When B on Sn's site in Ta2FePtSn2 in I-42d (in the growth that favours it most) is calculated with r2SCAN with HSE06 band edges (remark: further charges may be stable), the defect formation energy at mid-gap is 3.88 eV.

When a vacant O site in thenardite-type disilver sulfate (defect formation energy minimized over growth conditions) is calculated with r2SCAN with HSE06 band edges (remark: further charges may be stable), the defect formation energy at mid-gap is 1.25 eV.

When a Sc-on-Cu antisite defect in Cu2ScInO4 in P-3m1 (defect formation energy minimized over growth conditions) is calculated with r2SCAN with HSE06 band edges (remark: further charges may be stable), the defect formation energy at mid-gap is 3.79 eV.

We ran r2SCAN+rVV10 with HSE06 band edges on an O dopant on a Cl site in silver tetrachloroaurate in C2/c (8f position, fractional coordinates 0.12, 0.02, 0.41, with the compound's decomposition products as reservoirs) and found that its defect formation energy at mid-gap is 1.86 eV.